First-principles data

Cu$_{2}$F$_{8}$In in No. 12 by r2SCAN -> maximum spin moment within an atomic sphere 1.02 μ_B
AgBaF$_{5}$ in No. 2 by r2SCAN + SOC (remark: The undoped crystal's own electrons and holes change the coefficient by 10 μV/K or more up to 10¹⁸ per cm³ at 900 K, and the second set's often at heavier doping and lower temperature too. Those values hang on the gap, and on giving electrons and holes the same relaxation time. r2SCAN usually makes a gap too narrow. HSE06 gives these bands a gap of 2.98 eV) -> intrinsic thermopower at 900 K with a scattering rate proportional to the density of states 711 uV/K